Simulation summary

[DFT-r2SCAN] IrW23N48 (space group C222) (remark: the magnetic order is undecided): magnetic moment = 0.74 μB/formula unit
[TPSS] monoclinic Mg2Mn3O8 (space group C2/m) (remark: other calculations of this phase find no net moment): total magnetic moment = 9.00 μB per formula unit
[r²SCAN+U] Mg7MnMo16O32 (space group I-42m): magnetic moment = 5.00 μB per formula unit
[DFT-r2SCAN] trigonal KTcTlH9 (space group P3m1): magnetic moment per formula unit = 0.00 μB
[DFT-r2SCAN] cubic TiPd2Be (space group Fm-3m): net moment = 0.00 μB per formula unit
[r²SCAN+rVV10] KBiTeS (space group P21/c): net magnetic moment = 0.00 μB per formula unit
[r²SCAN+rVV10] hexagonal Mn2SeS (space group P-6m2): magnetic moment = 0.00 μB per formula unit
[r²SCAN+rVV10] cubic NaZnGa3GeTe4 (space group P213): net moment per formula unit = 0.00 μB
[r²SCAN+U] wolframite-type MnMoO4 (space group P2/c): net magnetic moment per formula unit = 0.00 μB
[r²SCAN+U] tetragonal Sr2NiTeO6 (space group I4/m): net moment per formula unit = 0.00 μB
[DFT-r2SCAN] monoclinic CdFeMo2O8 (space group P2): magnetic moment = 0.00 μB per formula unit
[r²SCAN+U] Ti2TaO6 (space group C2/m): net moment = 0.00 μB per formula unit